Simulation summary

Crystal & Symmetry & Theory & Reuss bulk modulus at room temperature from a machine-learning interatomic potential [GPa] \\
\hline
Sc6MoO12 & R-3 & a learned potential, Reuss's bound at 300 K, on a structure that the potential relaxed and DFT didn't & 178.1 \\